Within r²SCAN+U, MgCr3O9 (space group Cc) is found to have an a-axis electron effective mass of 4.6 m_e and an electron m* (∥ b) of 8.3 m_e. SrZn2P2(0001) (P-3m1) with a SrWO4(101) (I41/a) overlayer was studied in r²SCAN+rVV10, where its ideal work of separation equals 0.612 J m⁻², its smallest cross-interface atomic separation equals 2.08 angstrom and its interfacial dipole shift equals -1.58 eV. Within r²SCAN, TiNiIr (space group #194) is found to have an imaginary part of the interband dielectric function at 0.5 eV of 46, an imaginary part of the interband dielectric function at 0.75 eV of 32, an imaginary part of the interband dielectric function at 1 eV of 16, an imaginary part of the interband dielectric function at 1.25 eV of 21, an imaginary part of the interband dielectric function at 1.5 eV of 28 and an imaginary part of the interband dielectric function at 2 eV of 24. Within r²SCAN+rVV10, Ge(111) (Fd-3m) with an OsAl2(110) (I4/mmm) overlayer is found to have an ideal work of separation of 2.43 J m⁻², a smallest cross-interface atomic separation of 2.47 angstrom and an interfacial dipole shift of -0.273 eV. Within r²SCAN, Sc5Si2S2 (space group #64) (remark: metallic, and in good metals electrons carry most of the heat) is found to have a K/μ of 1.73, a longitudinal sound velocity v_L of 6.88 km/s, a transverse acoustic velocity of 3.93 km/s, a mean sound velocity v_m of 4.36 km/s, a T_Debye of 495 K and a κ_min of 1.2 W/mK. The (112) face of La8Ir5Cu (space group #82) was studied in r²SCAN, where its surface energy γ equals 0.92 J m⁻². TiGeTe (space group #129) was studied in r²SCAN, where its bulk modulus equals 40 GPa. CaMg2In (space group F-43m) was studied in r²SCAN, where its average net Bader charge per Ca atom equals 1.21 e, its average net Bader charge per Mg atom equals 0.60 e and its average net Bader charge per In atom equals -2.42 e. inverse spinel magnesium orthostannate (space group #74) (for T = 300 K) was studied in r²SCAN, where its lattice thermal conductivity (κ_l) along [100] equals 22 W/mK, its lattice thermal conductivity κ_l in the b direction equals 29 W/mK and its κ_L,c equals 21 W/mK. Within r²SCAN, Fe3Ni13 (space group #187) is found to have a DOS(E_F) of 0.74 per eV per atom. Within HSE06, W_i in Aurivillius-phase Bi2W2O9 (space group #60) (remark: further charges may be stable) is found to have an ε(+6/+5) − E_v of 1.84 eV, an E_c − ε(+6/+5) of 1.73 eV, an ε(+5/+4) − E_v of 1.98 eV, an E_c − ε(+5/+4) of 1.59 eV, an ε(+4/+2) − E_v of 2.59 eV and an E_c − ε(+4/+2) of 0.98 eV. In(101) on NiSi2(111) was studied in r²SCAN+rVV10, where its ideal work of separation equals 1.38 J m⁻², its min(W_sep, 2γ_metal) equals 1.03 J m⁻², its wetting angle θ equals 0 deg and its vertical distance across the interface equals 2.29 angstrom.